DFT results

The N_Te defect in BaYCuTe2Se (Cmcm, No. 63) (in the growth that favours it most) was studied in r2SCAN+rVV10 with HSE06 band edges (remark: further charges may be stable), where its formation energy with the Fermi level at midgap equals 2.81 eV. The Li_Ca defect in Ca5(BO3)3F (Cm, No. 8) (site 4b at 0.23 0.18 0.64, in the growth that favours it most) was studied in r2SCAN with HSE06 band edges (remark: further charges may be stable), where its formation energy with the Fermi level at midgap equals -0.37 eV. The V_La defect in LaNb7O12 (P21/c, No. 14) (in the growth that favours it most) was studied in r2SCAN with HSE06 band edges (remark: further charges may be stable), where its formation energy with the Fermi level at midgap equals 1.44 eV. The F_O defect in kotoite-type trimagnesium diborate (site 8h at 0.2 0.7 0.36, in the growth that favours it most) was studied in r2SCAN with HSE06 band edges, where its formation energy with the Fermi level at midgap equals 1.24 eV. Within r2SCAN with HSE06 band edges, the N_O defect in beta-tantalum oxide nitride (P21/c, No. 14) (in the growth that favours it most) (remark: further charges may be stable) is found to have a formation energy with the Fermi level at midgap of 1.42 eV. Within r2SCAN with HSE06 band edges, F vacancy in KLiYF5 (P21/c) (site 4e at 0.04 0.51 0.82, in the growth that favours it most) is found to have a formation energy with the Fermi level at midgap of -1.78 eV. The V_La defect in La2AuScTe5 (Cmc21, No. 36) (site 4a at 0 0.12 0.38, in the growth that favours it most) was studied in r2SCAN+rVV10 with HSE06 band edges, where its formation energy with the Fermi level at midgap equals 0.45 eV. Within r2SCAN with HSE06 band edges, Pb on Bi's site in CaBi2O4 (C2/c) (site 8f at 0.08 0.26 0.99, in the growth that favours it most) is found to have a formation energy with the Fermi level at midgap of 0.25 eV. Within r2SCAN+rVV10 with HSE06 band edges, the Br_S defect in Rb2S2 (dirubidium disulfide) (P-62m, No. 189) (site 4h at 1/3 2/3 0.18, in the growth that favours it most) is found to have a formation energy with the Fermi level at midgap of 0.68 eV. The Mg_i defect in schafarzikite-type MgSb2O4 (in the growth that favours it most) was studied in r2SCAN with HSE06 band edges (remark: further charges may be stable), where its formation energy with the Fermi level at midgap equals 3.81 eV. Within r2SCAN with HSE06 band edges, the Ca_i defect in Ca3B2N4 (Pnnm, No. 58) (in the growth that favours it most) (remark: further charges may be stable) is found to have a formation energy with the Fermi level at midgap of -2.62 eV. Within r2SCAN+rVV10 with HSE06 band edges, Se vacancy in Ra2SrSe3 (P-3m1) (site 2d at 1/3 2/3 0.85, in the growth that favours it most) (remark: further charges may be stable) is found to have a formation energy with the Fermi level at midgap of -0.72 eV. F on O's site in LuBiO3 (C2/c) (site 8f at 0.15 0.04 0.83, in the growth that favours it most) was studied in r2SCAN with HSE06 band edges (remark: further charges may be stable), where its formation energy with the Fermi level at midgap equals -0.09 eV. Within r2SCAN with HSE06 band edges, the N_Se defect in CaGa2Se4 (calcium selenogallate) (Fddd, No. 70) (site 32h at 0.0 0.09 0.25, in the growth that favours it most) (remark: further charges may be stable) is found to have a formation energy with the Fermi level at midgap of 2.16 eV. The Sr_Ag defect in Ag2BeGeS4 (I-4, No. 82) (site 2c at 0 0.5 0.25, in the growth that favours it most) was studied in r2SCAN with HSE06 band edges (remark: further charges may be stable), where its formation energy with the Fermi level at midgap equals 1.44 eV. The O_P defect in BaGe2P2 (P42mc, No. 105) (in the growth that favours it most) was studied in r2SCAN with HSE06 band edges, where its formation energy with the Fermi level at midgap equals 2.05 eV. Within r2SCAN with HSE06 band edges, the Si_Ga defect in ordered Ga0.25Al0.75As (P-43m, No. 215) (in the growth that favours it most) is found to have a formation energy with the Fermi level at midgap of 0.32 eV. Within r2SCAN+rVV10 with HSE06 band edges, the Li_Tl defect in LiTlS (P4/nmm, No. 129) (in the growth that favours it most) is found to have a formation energy with the Fermi level at midgap of 0.72 eV. Within r2SCAN with HSE06 band edges, the Li_Mg defect in SrMg2N2 (P-3m1, No. 164) (in the growth that favours it most) (remark: further charges may be stable) is found to have a formation energy with the Fermi level at midgap of 0.54 eV. The Te_S defect in ordered AgAlTe0.5S1.5 (C2, No. 5) (site 4c at 0.25 0.29 0.7, in the growth that favours it most) was studied in r2SCAN with HSE06 band edges, where its formation energy with the Fermi level at midgap equals 0.14 eV. The Li_Zn defect in ordered Hg0.5Zn0.5Te (P-4m2, No. 115) (in the growth that favours it most) was studied in r2SCAN+rVV10 with HSE06 band edges, where its formation energy with the Fermi level at midgap equals 0.07 eV. Si vacancy in Sr2SiS4 (P21/m) (in the growth that favours it most) was studied in r2SCAN with HSE06 band edges (remark: further charges may be stable; By its imaginary polar vibration the perfect crystal would distort at 0 K, and these numbers are for the undistorted form), where its formation energy with the Fermi level at midgap equals 0.89 eV. Within r2SCAN with HSE06 band edges, the V_Ti defect in Sr2ZnTiS5 (Cmc21, No. 36) (in the growth that favours it most) (remark: further charges may be stable; By its imaginary polar vibration the perfect crystal would distort at 0 K, and these numbers are for the undistorted form) is found to have a formation energy with the Fermi level at midgap of 1.22 eV. The V_O defect in RbTmP4O12 (P21/c, No. 14) (site 4e at 0.16 0.71 0.1, in the growth that favours it most) was studied in r2SCAN with HSE06 band edges, where its formation energy with the Fermi level at midgap equals 1.21 eV. The H_i defect in W2O3(PO4)2 (Pnma, No. 62) (in the growth that favours it most) was studied in r2SCAN with HSE06 band edges (remark: further charges may be stable), where its formation energy with the Fermi level at midgap equals -0.84 eV. Within r2SCAN+rVV10 with HSE06 band edges, the V_Se defect in WMo2Te2Se4 (P3m1, No. 156) (site 1a at 0 0 0.39, in the growth that favours it most) is found to have a formation energy with the Fermi level at midgap of 2.39 eV. The Se_Sb defect in BiSb3Se6 (P21/m, No. 11) (site 2e at 0.35 0.25 0.93, in the growth that favours it most) was studied in r2SCAN+rVV10 with HSE06 band edges, where its formation energy with the Fermi level at midgap equals 0.74 eV. The In_Cd defect in ordered Mg0.25Hg0.5Cd0.25Te (I-42m, No. 121) (in the growth that favours it most) was studied in r2SCAN+rVV10 with HSE06 band edges, where its formation energy with the Fermi level at midgap equals -0.08 eV. The Mg_Na defect in CsNa8B21O36 (I-4, No. 82) (site 8g at 0.1 0.39 0.95, in the growth that favours it most) was studied in r2SCAN with HSE06 band edges (remark: further charges may be stable), where its formation energy with the Fermi level at midgap equals 0.20 eV. Within r2SCAN with HSE06 band edges, the Ti_La defect in LaHPo (P-6m2, No. 187) (in the growth that favours it most) is found to have a formation energy with the Fermi level at midgap of 2.27 eV. The In_Cd defect in CdMoTeO6 (cadmium telluromolybdate) (P-421m, No. 113) (in the growth that favours it most) was studied in r2SCAN+rVV10 with HSE06 band edges (remark: further charges may be stable), where its formation energy with the Fermi level at midgap equals -0.46 eV. The P_Se defect in LiGeSe2 (P-1, No. 2) (site 2i at 0.29 0.78 0.4, in the growth that favours it most) was studied in r2SCAN with HSE06 band edges (remark: further charges may be stable), where its formation energy with the Fermi level at midgap equals 0.83 eV.